First-principles data

Crystal  Space group  Theory  Electron affinity of the monolayer [eV]  Layer thickness between outermost atomic planes [angstrom]  Layer-to-layer distance in the crystal [angstrom]  Minimum interatomic separation between neighbouring layers [angstrom]
Lu(SH)S  Cmc21  r²SCAN+rVV10  3.88  6.43  8.40  2.55